r2SCAN predicts that C3GaHfNb3 (space group P3m1) has a cell volume per atom of 13 Å³/atom.
HSE06 predicts that KSbTe2 (space group Fd-3m) has a calculated minimum direct energy gap of 1.45 eV.
r2SCAN gives CsKF2 (space group Fd-3m) a cell volume per atom of 23 Å³/atom.
r²SCAN+rVV10 predicts that bismuth telluroiodide (space group Pnma) has a frequency of the lowest-lying optical mode of 19 1/cm and a maximum zone-center phonon frequency with LO-TO splitting of 153 1/cm.